Computed values

GaCuPtMg3Y3 in #174 was studied in r²SCAN, where its worst-axis ρ_0λ equals 25.3 ×10⁻¹⁶ Ω m². Within r²SCAN, Y3Ru2Hg in P4/mmm is found to have a worst-axis ρ_0λ of 12.7 ×10⁻¹⁶ Ω m².